PdTeSe (P3m1)
functional: SCAN
V/N: 21.8 Å³ per atom

Ti-Al compound Ti$_{3}$Al (P6$_{3}$/mmc), biaxial ε$_{∥}$ = +2.4%, (10$\bar{1}$0) plane
functional: r2SCAN
c-axis lattice parameter: 4.742 Å
crystal density: 4.151 g/cm^3
mean nearest-neighbor separation: 2.817 Å
shortest Al–X distance (X in the first shell): 2.847 Å
largest Al–ligand distance in the first coordination shell: 2.942 Å
perpendicular strain ε$_{⊥}$ along the (10$\bar{1}$0) normal: -1.710 %
experiment: unstrained Ti3Al (P63/mmc): density = 4.2 g/cm³; unstrained Ti3Al (α2 (DO19), P63/mmc): a = 5.775, c = 4.638 Å